Formula	Space group	Functional	Width of the energy window where the principal components of Re ε differ in sign [eV]	Chroma in the L*a*b* color space	L* colour parameter	a* (CIE 1976 L*a*b*)	b*	Smallest principal value of ħω_p [eV]
intermetallic TiWRe<sub>2</sub>	No. 225	r²SCAN	0.00	4	79	3	2	3.93